## SnGa$_{10}$Zn$_2$ (Fmmm, No. 69), Mössbauer signal from 119Sn nuclei
r2SCAN meta-GGA results
δ(Sn) relative to CaSnO$_3$ or SnO$_2$: 3.05 mm/s

## SnMnFe$_2$ (I4mm, No. 107), Mössbauer signal from 119Sn nuclei
r2SCAN meta-GGA results
δ(Sn) relative to CaSnO$_3$ or SnO$_2$: 1.36 mm/s
QS(Sn): -0.30 mm/s
electric field gradient (EFG) V$_{zz}$ at tin nuclei: 3.58 ×10²¹ V/m²
quadrupole asymmetry parameter for tin: 0.00

## Sn$_2$Al$_3$RuLa$_3$ (P$\bar{6}$2m, No. 189), Mössbauer signal from 119Sn nuclei
r2SCAN meta-GGA results
δ(Sn) relative to CaSnO$_3$ or SnO$_2$: 1.93 mm/s
QS(Sn): 1.52 mm/s
electric field gradient (EFG) V$_{zz}$ at tin nuclei: -18.3 ×10²¹ V/m²
quadrupole asymmetry parameter for tin: 0.00

## Pd5SnSb (P4/mmm), 119Sn Mössbauer spectrum
r2SCAN meta-GGA results
δ(Sn) relative to CaSnO$_3$ or SnO$_2$: 1.57 mm/s
QS(Sn): 0.17 mm/s
electric field gradient (EFG) V$_{zz}$ at tin nuclei: -2.08 ×10²¹ V/m²
quadrupole asymmetry parameter for tin: 0.00

## PbSn3Cl8 (Pm-3m), 119Sn Mössbauer spectrum
r²SCAN+rVV10 results
δ(Sn) relative to CaSnO$_3$ or SnO$_2$: 4.43 mm/s
QS(Sn): 0.01 mm/s
electric field gradient (EFG) V$_{zz}$ at tin nuclei: -0.13 ×10²¹ V/m²
quadrupole asymmetry parameter for tin: 0.03

## ordered Li$_2$Sn$_{0.5}$Ge$_{0.5}$O$_3$ (C2, No. 5), Mössbauer signal from 119Sn nuclei
r2SCAN meta-GGA results
δ(Sn) relative to CaSnO$_3$ or SnO$_2$: 0.19 mm/s
QS(Sn): -0.36 mm/s
electric field gradient (EFG) V$_{zz}$ at tin nuclei: 4.35 ×10²¹ V/m²
quadrupole asymmetry parameter for tin: 0.16

## SnRbICl$_2$ (P2$_1$/m, No. 11), Mössbauer signal from 119Sn nuclei
r²SCAN+rVV10 results
δ(Sn) relative to CaSnO$_3$ or SnO$_2$: 3.34 mm/s
QS(Sn): 1.26 mm/s
electric field gradient (EFG) V$_{zz}$ at tin nuclei: -15.2 ×10²¹ V/m²
quadrupole asymmetry parameter for tin: 0.14

## Sn$_2$AuFe (P$\bar{3}$m1, No. 164), Mössbauer signal from 119Sn nuclei
r2SCAN meta-GGA results
δ(Sn) relative to CaSnO$_3$ or SnO$_2$: 1.99 mm/s
QS(Sn): -0.83 mm/s
electric field gradient (EFG) V$_{zz}$ at tin nuclei: 10.0 ×10²¹ V/m²
quadrupole asymmetry parameter for tin: 0.10

## SnTiBa$_2$O$_6$ (Fm$\bar{3}$m, No. 225), Mössbauer signal from 119Sn nuclei
r2SCAN meta-GGA results
δ(Sn) relative to CaSnO$_3$ or SnO$_2$: 0.09 mm/s
QS(Sn): 0.00 mm/s

## SnAuTe$_3$ (P$\bar{1}$, No. 2), Mössbauer signal from 119Sn nuclei
r²SCAN+rVV10 results
δ(Sn) relative to CaSnO$_3$ or SnO$_2$: 3.33 mm/s
QS(Sn): 0.87 mm/s
electric field gradient (EFG) V$_{zz}$ at tin nuclei: -10.3 ×10²¹ V/m²
quadrupole asymmetry parameter for tin: 0.40

## Sn$_2$NiFeNb$_2$ (I$\bar{4}$2d, No. 122), Mössbauer signal from 119Sn nuclei
r2SCAN meta-GGA results
δ(Sn) relative to CaSnO$_3$ or SnO$_2$: 1.45 mm/s
QS(Sn): 0.17 mm/s
electric field gradient (EFG) V$_{zz}$ at tin nuclei: -1.82 ×10²¹ V/m²
quadrupole asymmetry parameter for tin: 0.87

## SnVTa (Cmcm, No. 63), Mössbauer signal from 119Sn nuclei
r2SCAN meta-GGA results
δ(Sn) relative to CaSnO$_3$ or SnO$_2$: 1.52 mm/s
QS(Sn): -0.24 mm/s
electric field gradient (EFG) V$_{zz}$ at tin nuclei: 2.71 ×10²¹ V/m²
quadrupole asymmetry parameter for tin: 0.63